DFT results

With r²SCAN + SOC, we obtain for BaMgSnSb2 (Cmc21) (remark: The undoped crystal's own electrons and holes change the coefficient by 10 μV/K or more up to 10²¹ per cm³ at 300 K, up to 10²¹ at 600 K and up to 10²¹ at 900 K, and the second set's often at heavier doping and lower temperature too. Those values, of which some even have their sign reversed, hang on the overlap, and on giving electrons and holes the same relaxation time. r2SCAN can close a real gap. HSE06 gives these bands no gap) a thermopower S (undoped, c direction, 300 K) of 6 μV K⁻¹, a thermopower S (undoped, c direction, 600 K) of 9 μV K⁻¹ and a thermopower S (undoped, c direction, 900 K) of 11 μV K⁻¹.
Calculations on triclinic Ga<sub>7</sub>Sn<sub>8</sub>MoF<sub>40</sub> (P-1, no. 2) with r2SCAN yield a ρ of 4.82 g/cm³, a decomposition energy ΔE<sub>d</sub> (compound minus competing phases) of 6 meV atom⁻¹ and an E<sub>coh</sub> per atom of 4.21 eV per atom.
With r2SCAN, we obtain for tetragonal RbGa<sub>3</sub> (I-4m2, no. 119) (absolute temperature 600 K) an upper cut-off frequency enclosing 50% of the integrated spectral thermal conductivity κ(ω) for 100 nm grains of 40 cm-1 and an upper cut-off frequency enclosing 90% of the integrated spectral thermal conductivity κ(ω) for 100 nm grains of 89 cm-1.
Calculations on orthorhombic Tb<sub>2</sub>SnS<sub>5</sub> (Pbam, no. 55) with r²SCAN + SOC (remark: The undoped crystal's own electrons and holes change the coefficient by 10 μV/K or more up to 10¹⁹ per cm³ at 600 K and up to 10²⁰ at 900 K, and the second set's often at heavier doping and lower temperature too. Those values, of which some even have their sign reversed, hang on the gap, and on giving electrons and holes the same relaxation time. r2SCAN usually makes a gap too narrow. In the DFT code and without spin-orbit coupling, HSE06 gives these bands a gap of 0.93 eV) yield a S (undoped, 300 K) of -456 μV K⁻¹, a S (undoped, 600 K) of -297 μV K⁻¹ and a S (undoped, 900 K) of -244 μV K⁻¹.
Calculations on monoclinic CuAgCdGeS<sub>2</sub>Te<sub>2</sub> (C2, no. 5) with r2SCAN yield an avg. NN distance at the Ge site (2 neighbors) of 2.290 angstrom.
With PBEsol, we obtain for tetragonal Zr<sub>8</sub>CoPd<sub>3</sub> (P4/mmm, no. 123) (cell parameters taken from Ti<sub>8</sub>CoPd<sub>3</sub>) a density of states N(E) averaged over approximately E<sub>F</sub> ± 0.4 eV of 0.714 states/eV per atom.
Calculations on F on Te's site in LaAgOTe (P4/nmm) with r²SCAN with HSE06 band edges (remark: further charges may be stable) yield a full width at half maximum of the emission band at 300 K for electron capture at charge 0 of 0.35 eV.
With PBEsol, we obtain for Co7CuNi2 (P3m1) a theoretical E<sub>g</sub> of 0.00 eV.
Calculations on Y6Au2Se3S (C2/m) with r2SCAN yield an incompressibility of 76 GPa.
Calculations on tetragonal Cr<sub>2</sub>Tl (I4/mmm, no. 139) with LDA yield a lowest q = 0 optical phonon frequency ν<sub>opt</sub> (minus sign if imaginary) of 123.3 cm-1.
With r2SCAN, we obtain for ScGaO3 (C2/m) a conduction-band effective mass of 0.42 m₀.
Calculations on orthorhombic Sr<sub>3</sub>Ag<sub>2</sub>Sn<sub>3</sub> (Cmcm, no. 63) with r2SCAN yield a mean Sr Bader volume of 21.3 Å^3, a mean Ag Bader volume of 28.2 Å^3 and a mean Sn Bader volume of 37.8 Å^3.
Calculations on α-Zr(SO<sub>4</sub>)<sub>2</sub> (absolute temperature 300 K) with r2SCAN yield an upper cut-off frequency enclosing 90% of the integrated spectral thermal conductivity κ(ω) for 100 nm grains of 331 cm-1.
With r²SCAN+rVV10 with HSE06 band edges, we obtain for Fm-3m CaO(100) on Fm-3m CaSe(100) a valence band step from CaSe to CaO of -0.808 eV and a conduction band step from CaSe to CaO of 1.66 eV.
With MACE-MPA-0 (machine-learned potential), we obtain for BaCaSr4In2O2 (I4/mmm) a G<sub>VRH</sub> of 23.87 GPa, a Young's modulus (Voigt–Reuss–Hill average) of 59.56 GPa, a highest Gamma-point phonon wavenumber of the calculated cell of 252.6 cm-1, a ν<sub>VRH</sub> of 0.248, an aggregate compressional wave velocity V<sub>P</sub> of 3.946 km s⁻¹ and a polycrystalline shear wave velocity of 2.286 km s⁻¹.
Calculations on tetragonal NiZr<sub>2</sub>N<sub>2</sub> (I4/mmm, no. 139) with the RPA on the bulk modulus (on r²SCAN's orbitals) yield a B<sub>RPA</sub> of 236 GPa.
With r2SCAN, we obtain for monoclinic KErW<sub>2</sub>O<sub>8</sub> (C2/c, no. 15) (absolute temperature 300 K) a κ<sub>lat</sub> (a axis) of 2.3 W/(m K), a lattice contribution to the b-axis thermal conductivity of 2.0 W/(m K) and a LTC along the c-axis of 3.2 W/(m K).
With LDA, we obtain for LiScAuAl (F-43m) a conduction-band effective mass of 0.93 m₀.
With r2SCAN, we obtain for orthorhombic CuAlSn<sub>2</sub> (Imm2, no. 44) a mean atomic volume of 24.9 Å3/atom.
With r2SCAN, we obtain for tetragonal Sc<sub>4</sub>RuRh<sub>3</sub> (I4/mmm, no. 139) a scandium 3d occupation number per atom of 1.8, a Sc 3d-band center vs. E<sub>F</sub> (occupied states) of -2.30 eV, a ruthenium 4d occupation number per atom of 7.6, a Ru 4d-band center vs. E<sub>F</sub> (occupied states) of -1.88 eV, a rhodium 4d occupation number per atom of 8.4 and a Rh 4d-band center vs. E<sub>F</sub> (occupied states) of -2.64 eV.
With PBEsol, we obtain for trigonal AgAlS<sub>2</sub> (P3m1, no. 156) a theoretical E<sub>g</sub> of 1.79 eV. As measured, AgAlS2 (chalcopyrite, I-42d) has a band gap of 3.13 eV.
Calculations on orthorhombic MgHg<sub>4</sub>Zn<sub>2</sub>S<sub>7</sub> (Imm2, no. 44) with SG4 yield a mean atomic volume of 23.1 Å3/atom.
With HSE06, we obtain for orthorhombic KNa<sub>2</sub>Sn<sub>2</sub>Cl<sub>7</sub> (Imm2, no. 44) a theoretical minimum direct band gap of 2.50 eV, a theoretical E<sub>gap</sub> with SO coupling of 2.34 eV and a theoretical SOC-corrected minimum direct gap of 2.34 eV.
With r2SCAN, we obtain for rhombohedral NaSr<sub>3</sub>SbO<sub>6</sub> (R-3c, no. 167) (remark: without LO-TO splitting) a highest optical phonon frequency at Γ of 644 cm-1.
With r2SCAN, we obtain for the (10-12) surface of CaBeSi (P63/mmc) a WF of 3.65 eV.
With r2SCAN, we obtain for LaPS (Pnma) (at 300 K) an upper cut-off frequency enclosing 50% of the integrated spectral thermal conductivity κ(ω) for 100 nm grains of 74 cm-1 and an upper cut-off frequency enclosing 90% of the integrated spectral thermal conductivity κ(ω) for 100 nm grains of 152 cm-1.
With r2SCAN, we obtain for rhombohedral AgCrSe<sub>2</sub> (R3m, no. 160) a ΔE<sub>f</sub> of -0.54 eV per atom.
Calculations on triclinic ZnIn<sub>2</sub>TeS<sub>3</sub> (P1, no. 1) with r2SCAN yield an index of refraction (polarization at polar angle 69° from z, azimuth 139° from x) of 2.511, an index of refraction (polarization at polar angle 51° from z, azimuth 31° from x) of 2.533 and an index of refraction (polarization at polar angle 47° from z, azimuth −109° from x) of 2.555.
With r2SCAN, we obtain for tetragonal Ti<sub>2</sub>CrIn (P4/mmm, no. 123) a titanium 3d occupation number per atom of 2.9, a Ti 3d-band center vs. E<sub>F</sub> (occupied states) of -1.60 eV, a chromium 3d occupation number per atom of 5.3, a Cr 3d-band center vs. E<sub>F</sub> (occupied states) of -1.50 eV, an indium 5s occupation number per atom of 1.1 and an In 5s-band center vs. E<sub>F</sub> (occupied states) of -6.30 eV.
Calculations on orthorhombic CaRh<sub>6</sub>In<sub>5</sub> (Cmmm, no. 65) with r2SCAN yield an orbital-resolved DOS at E<sub>F</sub> for Ca 3d (eV⁻¹ per Ca atom) of 0.10, an orbital-resolved DOS at E<sub>F</sub> for Rh 4d (eV⁻¹ per Rh atom) of 0.26, an orbital-resolved DOS at E<sub>F</sub> for In 5s (eV⁻¹ per In atom) of 0.012 and an orbital-resolved DOS at E<sub>F</sub> for In 5p (eV⁻¹ per In atom) of 0.14.
With r2SCAN, we obtain for cubic Mg<sub>6</sub>GeO<sub>8</sub> (Fm-3m, no. 225) a fixed-lattice dE_VBM/dT at 300 K of 0.34 meV/K, a ZPR_v at fixed lattice constants of 411 meV and a valence band edge shift at 300 K (fixed lattice) of 454 meV.
With PBEsol, we obtain for orthorhombic Ti<sub>3</sub>Te (Cmcm, no. 63) a theoretical E<sub>g</sub> of 0.00 eV.